| formula | symmetry | functional | result |
|---|---|---|---|
| magnesium cobaltite | No. 227 | r2SCAN+U | unit-cell volume (56 atoms) 529.2 Å³ |
| intermetallic Ca4Ni4Al | No. 12 | HSE06 hybrid DFT | unit-cell volume (18 atoms) 371.6 Å³; volume per atom 20.65 Å³ |
| titanium vanadium oxide Ti3VO8 | No. 8 | MACE-MPA-0 (machine-learned potential) | unit-cell volume 293.9 Å³; number of formula units Z 2 |
| dicobalt carbide | No. 58 | r2SCAN meta-GGA | unit-cell volume 54.06 Å³; number of atoms in the cell 6; volume per atom 9.010 Å³ |
| potassium sodium tantalum oxide KNaTa2O6 | No. 225 | MACE-MPA-0+D3(BJ) (machine-learned potential) | unit-cell volume 506.9 Å³; number of formula units Z 4 |
| yttrium bismuth nickel oxide Y2BiNiO6 | No. 1 | r2SCAN+U+rVV10 | unit-cell volume 812.4 Å³; number of atoms in the cell 60 |
| indium aluminum nitride InAl5N6 | No. 157 | r2SCAN meta-GGA | unit-cell volume (Z = 1) 133.7 Å³ |
| intermetallic YPt2Al | No. 194 | DFT (PBEsol) | unit-cell volume 145.9 Å³; number of formula units Z 2 |
| magnesium beryllium tantalum nitride MgBe2Ta2N4 | No. 166 | r2SCAN+rVV10 | unit-cell volume (hexagonal axes) 241.6 Å³; number of atoms in the cell 27; volume per atom 8.950 Å³ |
| copper aluminum gallium telluride Cu2AlGaTe4 | No. 82 | r2SCAN meta-GGA | unit-cell volume 437.9 Å³; number of formula units Z 2 |
| scandium gallium nitride Sc4Ga3N7 | No. 166 | PET-OMat-S (machine-learned potential) | unit-cell volume (hexagonal axes, 42 atoms) 453.3 Å³ |
| BaCu2Ga2 | I4/mmm | r2SCAN meta-GGA | unit-cell volume (10 atoms) 215.9 Å³ |
| intermetallic Co4Pd4PtNi4 | No. 87 | EAM (force field) | unit-cell volume 328.0 Å³; number of atoms in the cell 26 |
| CrCs4Se3S | No. 8 | DFT (PBEsol) | unit-cell volume 685.5 Å³; number of formula units Z 2 |
| Ta6Mo5Fe | Immm | r2SCAN meta-GGA | unit-cell volume (Z = 2) 391.0 Å³; volume per atom 16.29 Å³ |
| scandium aluminum oxide Sc6Al2O | No. 225 | DFT (PBEsol) | unit-cell volume 669.3 Å³; number of atoms in the cell 36 |